## SrCuVO₄(OH) (space group #19)
r²SCAN results
energy separation to the next valence band of the same spin: 0.06 eV